DFT results

Calculations on hexagonal Dy5NiPb3 (P63/mcm, #193) with DFT-PBE yield a cell volume (18 atoms) of 487.4 Å³ and a volume per atom of 27.08 Å³. Calculations on orthorhombic CoGa2Hf (Cmcm, #63) with vdW-DF2 yield a cell volume of 260.6 Å³ and a number of formula units Z of 4. With PET-OMAD-S (machine-learned potential), we obtain for hexagonal AlGaMg4Pd2 (P-6m2, #187) a cell volume of 141.8 Å³ and a number of formula units Z of 1. With PET-OMat-S (machine-learned potential), we obtain for SrBaTi2O6 (P4/mmm) a cell volume (10 atoms) of 126.9 Å³.